Computed values

spinel CdGa2O4 in Fd-3m, No. 227 | rev-vdW-DF2 | cell volume V: 665.2 Å³ | number of formula units Z: 8
TiMn2Mg in P4/mmm, No. 123 | MACE-MPA-0 (machine-learned potential) | volume of the unit cell: 59.84 Å³ | number of formula units Z: 1
Co3Ge2 in R-3m, No. 166 | r2SCAN+rVV10 | unit cell volume (hexagonal axes): 384.1 Å³ | number of formula units Z: 6
Ca2PdPtN2 in Pmmm, No. 47 | PBEsol | unit cell volume (Z = 1): 98.10 Å³
HoRh in Pm-3m, No. 221 | HSEsol | volume of the unit cell: 37.48 Å³ | number of atoms in the cell: 2
h-W2N3 | r²SCAN | unit cell volume: 111.8 Å³ | number of formula units Z: 2
Zr3As in Pm-3n, No. 223 | r2SCAN+SOC | unit cell volume (Z = 2): 162.3 Å³ | volume per atom: 20.28 Å³
Zr2Mn3Fe9As7 in P-6, No. 174 | PBE | volume of the unit cell: 283.1 Å³ | number of atoms in the cell: 21 | volume per atom: 13.48 Å³
Cu2InGaS4 in I-4 | PBEsol | cell volume: 311.8 Å³ | number of formula units Z: 2
Sr8BiSb3Se2 in C2 | r2SCAN+rVV10 | unit cell volume (28 atoms): 946.4 Å³
KAgSe in Cmcm, No. 63 | PET-OMat-S (machine-learned potential) | cell volume (12 atoms): 372.9 Å³ | volume per atom: 31.08 Å³
Ag2HgGeSe3S in Cm, No. 8 | r2SCAN+rVV10 | unit cell volume (16 atoms): 399.2 Å³
K2In2Te3 in Fmm2, No. 42 | r2SCAN+rVV10 | unit cell volume: 984.8 Å³ | number of atoms in the cell: 28
Ag2NiSn in P3m1, No. 156 | LDA | conventional cell volume: 65.79 Å³ | number of formula units Z: 1 | volume per atom: 16.45 Å³
MgFe2F7 in P1 | r2SCAN+U | volume of the unit cell (Z = 2): 234.8 Å³ | volume per atom: 11.74 Å³
GaAlP2 in Cm | GFN1-xTB (tight binding) | volume of the conventional unit cell (24 atoms): 526.2 Å³